Simulation summary

tetragonal HfMn2Zn3 in P4/mmm by HSE06 (remark: not the ground state) -> volume of the unit cell (6 atoms) 99.10 Å³, volume per atom 16.52 Å³
AlPSiS in P3m1 by r2SCAN+D3(BJ) -> volume of the unit cell 84.83 Å³, number of formula units Z 1
B2 ScIr in Pm-3m by BLYP -> volume of the unit cell 35.04 Å³, number of formula units Z 1, volume per atom 17.52 Å³
monoclinic Li2H4O2BrCl in P2_1/m by PBEsol -> volume of the unit cell 229.9 Å³, number of formula units Z 2
trigonal In2AlAs3 in P3m1 by PBEsol -> volume of the unit cell (6 atoms) 157.6 Å³
rock-salt barium monotelluride in Fm-3m by revPBE -> volume of the unit cell 364.2 Å³, number of formula units Z 4
KCu3S2 in C2/m by PBE+D3 -> volume of the unit cell 410.6 Å³, number of formula units Z 4, volume per atom 17.11 Å³
trigonal SrMgPt2Si2 in P-3m1 by HSE06 -> volume of the unit cell (6 atoms) 115.1 Å³
monoclinic VW3CN3 in Cm by PBE -> volume of the unit cell 177.9 Å³, number of formula units Z 2
monoclinic WO3 in P21/c by r2SCAN -> volume of the unit cell 430.1 Å³, number of atoms in the cell 32
MoTiSi3C5 in P3m1 by PBEsol -> volume of the unit cell 113.0 Å³, number of formula units Z 1
Ca2FeNbO6 in P1 by r2SCAN -> volume of the unit cell 468.4 Å³, number of atoms in the cell 40